Calculated properties

orthorhombic CoBa₂O₄ [Pnma]
functional: r²SCAN+U shifted to the HSE06 gap
na(589 nm): 2.16
refractive index along the b axis at 589 nm: 2.14
n (E ∥ c, λ = 589 nm): 2.08

orthorhombic Bi2Se3 [Pnma]
functional: r²SCAN+rVV10 shifted to the HSE06 gap
na(589 nm): 4.67
refractive index along the b axis at 589 nm: 5.73
n (E ∥ c, λ = 589 nm): 5.21